Computed values

## Pm-3m MgAu(110) on Cmc21 Sr2Nb2O7(010)
r²SCAN+rVV10 with HSE06 band edges results
remark: this method failed a lab check: a barrier's change between two metals on one substrate
Schottky barrier height for electrons: -0.136 eV
Schottky barrier height for holes: 4.19 eV

## Pbcn W2C(101) on P63/mmc MnTe(0001)
r²SCAN+rVV10 with HSE06 band edges results
remark: this method failed a lab check: a barrier's change between two metals on one substrate
Schottky barrier height for electrons: 0.95 eV
Schottky barrier height for holes: 0.12 eV

## Pt(001) deposited on K-ended cubic perovskite-structured KMgF₃(001)
r²SCAN+rVV10 with HSE06 band edges results
Schottky barrier height for electrons: 6.14 eV

## amorphous Tm1O1.09N0.27 on Si
r²SCAN with hybrid band edges results
remark: a learned potential made the glass; this method failed its lab check; 4f levels left out
conduction-band edge of Tm₁O₁.₀₉N₀.₂₇ above that of Si: 1.299 eV
valence-band edge of Si above that of Tm₁O₁.₀₉N₀.₂₇: 1.587 eV

## Sn(100) deposited on fluorite-structured ThO₂(111)
r²SCAN+rVV10 with HSE06 band edges results
Schottky barrier height for electrons: 2.37 eV

## Lu₀.₈Si₀.₂O₁.₆/GaN gate stack
r²SCAN with hybrid band edges results
remark: a learned potential made the glass; this method failed a lab check: barrier for electrons
conduction-band edge of Lu₀.₈Si₀.₂O₁.₆ above that of GaN: 1.908 eV

## LiCoO₂(0001) [R3̄m] with a Pt(111) [Fm3̄m] overlayer
r²SCAN+rVV10 with HSE06 band edges results
remark: this method failed a lab check: a barrier's change between two metals on one substrate
Schottky barrier height for electrons: 2.51 eV
Schottky barrier height for holes: 1.75 eV

## Al₀.₆Hf₀.₄O₁.₇/InGaAs₂ gate stack
r²SCAN with hybrid band edges, after melting in r²SCAN results
remark: this method failed its lab check
conduction-band edge of Al₀.₆Hf₀.₄O₁.₇ above that of InGaAs₂: 2.966 eV
valence-band edge of InGaAs₂ above that of Al₀.₆Hf₀.₄O₁.₇: 3.324 eV